| Formula | Space group | Theory | Remark | Bulk/shear modulus ratio | Longitudinal acoustic velocity [km s⁻¹] | Shear wave velocity [km s⁻¹] | Mean sound velocity vm [km s⁻¹] | Debye temperature θD [K] | Minimum phonon thermal conductivity [W/mK] |
|---|---|---|---|---|---|---|---|---|---|
| GeOF2 | P21, no. 4 | r²SCAN+rVV10 | - | 1.23 | 3.01 | 1.88 | 2.07 | 260 | 0.67 |
| AlMnAu2 | P4/mmm, no. 123 | DFT (r2SCAN) | metallic, and in good metals electrons carry most of the heat | 3.33 | 3.90 | 1.81 | 2.03 | 240 | 0.66 |
| Bi3Se4Br | C2/m, no. 12 | r²SCAN+rVV10 | - | 2.13 | 2.76 | 1.48 | 1.66 | 161 | 0.34 |
| Zn23La6 | Fm-3m, no. 225 | DFT (r2SCAN) | metallic, and in good metals electrons carry most of the heat | 1.79 | 4.04 | 2.28 | 2.54 | 284 | 0.67 |
| Zn2Pd3Hf2 | C2/m, no. 12 | DFT (r2SCAN) | metallic, and in good metals electrons carry most of the heat | 2.91 | 4.11 | 1.99 | 2.24 | 261 | 0.69 |
| thorium nitride chloride | P4/nmm, no. 129 | DFT (r2SCAN) | - | 1.99 | 4.32 | 2.37 | 2.64 | 292 | 0.69 |
| Y2Cu2Se | R-3m | DFT (r2SCAN) | metallic, and in good metals electrons carry most of the heat | 3.19 | 4.34 | 2.04 | 2.30 | 247 | 0.61 |
| InCuLa2S5 | Cmc21, no. 36 | DFT (r2SCAN) | - | 2.25 | 5.03 | 2.66 | 2.97 | 318 | 0.74 |
| K2Cu3P4O12F4 | P21/c | DFT (r2SCAN) | - | 1.61 | 4.39 | 2.56 | 2.84 | 361 | 0.97 |
| Be2SrN2 | I4/mcm, no. 140 | DFT (r2SCAN) | - | 1.50 | 7.54 | 4.48 | 4.96 | 647 | 1.8 |
| VGaMg2O6 | R3, no. 146 | DFT (r2SCAN) | - | 2.89 | 5.86 | 2.85 | 3.21 | 443 | 1.4 |
| TiPt4Zn2Ga | P4/mmm | DFT (r2SCAN) | metallic, and in good metals electrons carry most of the heat | 4.32 | 4.24 | 1.78 | 2.02 | 245 | 0.72 |